- YbNiAl2 [Cmcm]: r²SCAN unit-cell volume (Z = 4) 281.3 Å³
- monoclinic Fe₅CoB₂ [C2/m, #12]: r²SCAN cell volume V 319.4 Å³, number of formula units Z 4
- hexagonal Ti₆InGa [P6̄m2, #187]: HSE cell volume 136.1 Å³, number of atoms in the cell 8
- hexagonal CeYH₂I₄ [P6̄m2, #187]: r2SCAN+rVV10 unit cell volume (8 atoms) 222.3 Å³
- hexagonal CaAuAs [P6̄m2, #187]: r2SCAN+D3(BJ)-ATM+SOC volume of the unit cell 66.73 Å³, number of formula units Z 1
- Ba2Pd4As3P [P-4m2]: r²SCAN unit cell volume (10 atoms) 207.9 Å³
- CsRbBr2 [R-3m]: r2SCAN+rVV10+SOC unit cell volume (hexagonal axes) 521.4 Å³, number of formula units Z 3, volume per atom 43.45 Å³
- orthorhombic AuCuS [Cmcm, #63]: MACE-MPA-0 (machine-learned potential) cell volume V (Z = 4) 230.7 Å³
- hexagonal Mg₂Ga [P6̄2c, #190]: r²SCAN unit cell volume 357.5 Å³, number of atoms in the cell 18
- orthorhombic Ta₄Ga₂N [Pbam, #55]: PET-MAD-S 1.6 (machine-learned potential) unit cell volume 214.5 Å³, number of atoms in the cell 14
- monoclinic RuFeP₄ [P2/m, #10]: MACE-MPA-0 (machine-learned potential) conventional cell volume (Z = 1) 82.34 Å³
- RbLaO2 [R-3m]: optB88-vdW volume of the conventional unit cell (hexagonal axes, Z = 3) 238.1 Å³
- hexagonal dinickel phosphide: PET-OMat-S (machine-learned potential) volume of the conventional unit cell (9 atoms) 99.95 Å³
- tetragonal RbAlBr₄ [I4₁/a, #88]: r²SCAN volume of the conventional unit cell 875.5 Å³, number of formula units Z 4
- cubic TiMo₃ [Fm3̄m, #225]: EAM (force field) unit cell volume 256.7 Å³, number of atoms in the cell 16
- t-platinum dibismuthide: GGA-PBE volume of the unit cell (Z = 3) 247.2 Å³